First-principles data

| compound | symmetry | method | unscreened free-carrier plasma energy ħω_p [eV] | minimum unscreened plasma energy over polarizations [eV] | position of the lowest plasmon resonance [eV] | plasmonic quality factor −ε1/ε2 at 633 nm | solar-weighted absorptance of an optically thick sample [%] | T_lum (film thickness 10 nm) [%] |
|---|---|---|---|---|---|---|---|---|
| Sr2Ir5Ga4 | Fmmm, #69 | r2SCAN | 3.34 | 2.10 | 12.75 | 0.47 | 41 | 38 |